DFT results

When Ga<sub>3</sub>InSbAs<sub>3</sub> in Pmm2 is calculated with PBE, the unit cell volume is 213.2 Å³ and the number of atoms in the cell is 8. When LuO in P6<sub>3</sub>/mmc is calculated with LAK, the cell volume is 53.96 Å³, the number of atoms in the cell is 4 and the volume per atom is 13.49 Å³. When Sr<sub>5</sub>B<sub>4</sub>TeO<sub>14</sub> in P4/mnc is calculated with r2SCAN, the unit-cell volume (48 atoms) is 605.3 Å³. When Au<sub>5</sub>Ti<sub>3</sub> in P4/mmm is calculated with PBEsol, the volume of the unit cell (8 atoms) is 132.2 Å³. We ran LDA on CoW<sub>2</sub>B<sub>2</sub> in Immm and found that its volume of the conventional unit cell (10 atoms) is 98.96 Å³. When SrFBr in P6<sub>3</sub>/mmc is calculated with revPBE, the cell volume V (6 atoms) is 148.6 Å³. When BaLaBi in I4/mmm is calculated with MACE-MPA-0 (machine-learned potential), the cell volume is 478.9 Å³ and the number of atoms in the cell is 12. We ran r2SCAN on SnHgSr in P6<sub>3</sub>mc and found that its volume of the conventional unit cell (6 atoms) is 175.8 Å³ and its volume per atom is 29.31 Å³. When Fe<sub>3</sub>As in P6<sub>3</sub>/mmc is calculated with r2SCAN, the cell volume V is 101.1 Å³ and the number of atoms in the cell is 8. We ran PBE on Ge<sub>3</sub>Sn<sub>3</sub>P<sub>2</sub>N<sub>6</sub> in P-6 and found that its conventional cell volume is 252.4 Å³, its number of formula units Z is 1 and its volume per atom is 18.03 Å³. When Y<sub>4</sub>Po<sub>3</sub>Te in Pm-3m is calculated with HISS, the unit cell volume is 245.8 Å³, the number of atoms in the cell is 8 and the volume per atom is 30.72 Å³. When GaInSe<sub>2</sub> in R3m is calculated with LDA, the conventional cell volume (hexagonal axes) is 305.1 Å³ and the number of atoms in the cell is 12. When GeSi5 in R32 is calculated with HSE06, the volume of the unit cell (hexagonal axes) is 738.4 Å³, the number of formula units Z is 6 and the volume per atom is 20.51 Å³. We ran PET-OMat-S (machine-learned potential) on K<sub>3</sub>RbSe<sub>2</sub>Br<sub>12</sub> in P-4m2 and found that its cell volume V is 623.0 Å³ and its number of formula units Z is 1. When Cu<sub>2</sub>Pt<sub>4</sub>Rh<sub>3</sub> in P-3m1 is calculated with PBEsol, the volume of the conventional unit cell (Z = 1) is 124.3 Å³. We ran PBE on Ba2InNbO6 in P4/mmm and found that its unit cell volume (Z = 1) is 149.1 Å³ and its volume per atom is 14.91 Å³. When In<sub>2</sub>CaTe<sub>3</sub>S in C2 is calculated with r2SCAN, the cell volume V is 454.7 Å³ and the number of atoms in the cell is 14. We ran rev-vdW-DF2 on CuCo<sub>4</sub>Ti in F-43m and found that its unit cell volume is 280.1 Å³ and its number of atoms in the cell is 24. When MoTiNbN<sub>3</sub> in Amm2 is calculated with r2SCAN, the unit cell volume is 122.3 Å³, the number of formula units Z is 2 and the volume per atom is 10.19 Å³. We ran PBE on GaAlSb2 in Ima2 and found that its unit cell volume is 972.9 Å³ and its number of formula units Z is 8. When WPd<sub>3</sub>S<sub>3</sub>Se<sub>2</sub> in Cm is calculated with r2SCAN+D3(BJ)+SOC, the conventional cell volume (Z = 2) is 335.9 Å³. We ran r2SCAN on SnMgBr<sub>6</sub> in P312 and found that its volume of the unit cell (Z = 1) is 226.4 Å³. We ran r2SCAN on Heusler MnCo<sub>2</sub>Ge and found that its unit-cell volume is 183.8 Å³ and its number of atoms in the cell is 16. We ran r2SCAN on Cu3InSnBi in R3 and found that its cell volume V (hexagonal axes, 18 atoms) is 358.2 Å³.